DFT results

HfLi2Sr2Se5 (C2/m, #12), (001) in-plane biaxial strain of -0.5%
functional: DFT-HSE06
cell length a: 13.68 Å
cell parameter along the b axis: 4.034 Å
unit-cell parameter c: 10.21 Å
density ρ: 5.199 g/cm3
average nearest-neighbor distance ⟨dNN⟩: 2.656 Å
shortest Sr–neighbor distance in the first coordination shell: 3.067 Å

Hg2ZnSe3 (P3m1), at 8 GPa
functional: DFT-PBEsol
cell length a: 4.029 Å
unit-cell parameter c: 10.13 Å
density ρ: 8.205 g/cm3
average nearest-neighbor distance ⟨dNN⟩: 2.448 Å
shortest Hg–neighbor distance in the first coordination shell: 2.517 Å
longest Hg–X distance (X = first-shell neighbor): 2.555 Å

AuPd4Fe (Pmmm, #47), parallel magnetic moments
functional: DFT-PBEsol
cell length a: 2.761 Å
cell parameter along the b axis: 3.810 Å
unit-cell parameter c: 8.310 Å
density ρ: 12.89 g/cm3
average nearest-neighbor distance ⟨dNN⟩: 2.670 Å

wulfenite (MoPbO4)
functional: BLYP
cell length a: 5.578 Å
unit-cell parameter c: 12.517 Å
experimental value: a = 5.435, c = 12.11 Å (wulfenite)

AlGaNAs (Cm, #8)
functional: DFT-PBEsol
cell length a: 13.38 Å
cell parameter along the b axis: 3.557 Å
unit-cell parameter c: 8.469 Å

Fe8Ta3Mg (P3m1, #156)
functional: DFT-r2SCAN
cell length a: 4.853 Å
unit-cell parameter c: 7.906 Å

Zr4NO (I41md, #109), -1% strain applied along the [001] axis
functional: DFT-r2SCAN
cell length a: 7.667 Å
unit-cell parameter c: 6.526 Å
density ρ: 6.838 g/cm3
average nearest-neighbor distance ⟨dNN⟩: 2.245 Å
shortest N–neighbor distance in the first coordination shell: 2.242 Å
longest N–X distance (X = first-shell neighbor): 2.267 Å

SbSeBr (Cmc21, #36)
functional: r2SCAN+D3(BJ)
cell length a: 4.018 Å
cell parameter along the b axis: 6.958 Å
unit-cell parameter c: 12.84 Å
density ρ: 5.191 g/cm3
average nearest-neighbor distance ⟨dNN⟩: 2.853 Å
average distance from Br to its 3 nearest neighbors: 3.011 Å
experimental value: SbSeBr (Pnma): density = 5.57 g/cm³ (298 K, X-ray)